## BaAgSn6 (P4/mmm)
SOGGA results
conventional cell volume: 231.0 Å³
number of atoms in the cell: 8

## Ca3Au4Al2 (C2/m)
r²SCAN results
conventional cell volume (18 atoms): 398.5 Å³
volume per atom: 22.14 Å³

## Bi2W4Se5S3Br3Cl3 (P3)
r²SCAN results
conventional cell volume (Z = 1): 529.0 Å³
volume per atom: 26.45 Å³

## Y3AuIn3 (C2/m)
r²SCAN results
conventional cell volume: 730.0 Å³
number of formula units Z: 4